Calculated properties

compound & symmetry & system & functional & electronic heat capacity coefficient γ [mJ/(mol K²)] & expt. \\
\hline
LaFe2C2 & I4/mmm & - & PBEsol+DMFT & 8.860 & - \\
orthorhombic Sc2TiN3 & Cmcm, No. 63 & - & PBEsol+DMFT & 3.684 & - \\
orthorhombic ordered Hf0.5Zr0.5TiAs & Cmmm, No. 65 & - & PBEsol+DMFT & 3.954 & - \\
cubic Fe6PtNi & Fm-3m, No. 225 & +1.5% biaxial strain in the (110) plane & PBEsol+DMFT & 163.28 & - \\
(1 0 0)-oriented tetragonal ZrCoPt2 surface & I4/mmm, No. 139 & 3.9 Å film & PBEsol+DMFT & 36.764 & - \\
Ti3Al & P63/mmc & -1% biaxial strain in the (11-20) plane & PBEsol+DMFT & 7.380 & - \\
tetragonal W3Ag2Ni & P4/mmm, No. 123 & - & PBEsol+DMFT & 11.760 & - \\
orthorhombic ZrNiAs & Cmcm, No. 63 & -1.6% biaxial strain in the (001) plane & PBEsol+DMFT & 5.316 & - \\
rhombohedral MoCo3 & R-3m, No. 166 & - & PBEsol+DMFT & 18.428 & - \\
Heusler TiPd2In & - & - & PBEsol+DMFT & 10.316 & - \\
tetragonal Sc4FeAl3 & P4/mmm, No. 123 & - & PBEsol+DMFT & 8.176 & - \\
L10 PtPd & P4/mmm & - & PBEsol+DMFT & 8.152 & - \\
cubic Co7Pt & Fm-3m, No. 225 & +3% biaxial strain in the (001) plane & PBEsol+DMFT & 145.36 & - \\
tetragonal SrMnP & P4/nmm, No. 129 & at 1.5 GPa & PBEsol+DMFT & 30.03 & - \\
Mg2Ni3P & P63/mmc & (10-10) surface, 4.2 Å film & PBEsol+DMFT & 15.066 & - \\
orthorhombic Ca2SrCuO4 & Cmmm, No. 65 & - & PBEsol+DMFT & 2.184 & - \\
trigonal Ni2Cu & P-3m1, No. 164 & -1.5% biaxial strain in the (0001) plane & PBEsol+DMFT & 37.11 & - \\
monoclinic PdSe2 & P2_1/c, No. 14 & - & PBEsol+DMFT & 0.987 & - \\
(1 1 0)-oriented tetragonal RuFe2Al3 surface & P4/mmm, No. 123 & 4.1 Å film & PBEsol+DMFT & 106.32 & - \\
cubic VCo & Pm-3m, No. 221 & +1.5% uniaxial strain along [111] & PBEsol+DMFT & 26.28 & - \\
monoclinic Si3CoPt4 & C2/m, No. 12 & - & PBEsol+DMFT & 12.200 & - \\
corundum-type V2O3 & R-3c & +2% uniaxial strain along [11-20] & PBEsol+DMFT & 75.35 & - \\
tetragonal Zr3MoCN3 & P4/mmm, No. 123 & - & PBEsol+DMFT & 10.104 & - \\
cubic Mo2CoGe & F-43m, No. 216 & on the lattice of Fe2CoGe & PBEsol+DMFT & 13.140 & - \\
monoclinic CoRh2Se4 & C2/m, No. 12 & +1.8% shear strain between [001] and [010] & PBEsol+DMFT & 15.659 & - \\
MnSi & Pm-3m & - & PBEsol+DMFT & 6.236 & MnSi (P213): Sommerfeld coefficient 36 mJ/(mol K²) \\
trigonal VWS2Se2 & P-3m1, No. 164 & - & PBEsol+DMFT & 13.308 & - \\
hexagonal TiAl2 & P6_422, No. 181 & - & PBEsol+DMFT & 10.521 & - \\
monoclinic Ni4Au2Ag3 & C2/m, No. 12 & on the lattice of Pd4Au2Ag3 & PBEsol+DMFT & 80.577 & - \\
tetragonal TiIr2Ga & I4/mmm, No. 139 & - & PBEsol+DMFT & 2.420 & - \\
tetragonal ZrNiGe & P4/nmm, No. 129 & - & PBEsol+DMFT & 5.007 & - \\
cubic Lu3FeSb & Pm-3m, No. 221 & - & PBEsol+DMFT & 12.175 & - \\